DFT results

Q: What does HSE06 give for trigonal ZrMo2CrN4 (P3m1)?
A: The magnetization M is 0.33 Bohr magnetons per atom.